Calculated properties

Q: What does r2SCAN+rVV10 and r2SCAN give for Y₂TeS₂ (space group Immm)?
A: The mean longitudinal optical phonon energy is 33 meV.

Task: estimate the optB88-vdW result for Ti3Cu4Ge2 (space group P-62m).
Answer: E_form -0.33 eV/atom

Task: estimate the r2SCAN+rVV10 result for the W₅O₁₂F₆ (11̄0) surface (space group P1).
Answer: surface energy per unit area 1.06 J/m2

Q: What does r2SCAN+rVV10 give for Fm-3m NiSi2(111) on Fm-3m Ba2MgWO6(111)?
A: The minimum interfacial distance is 1.70 Å and the interface dipole (ID) is 3.31 eV.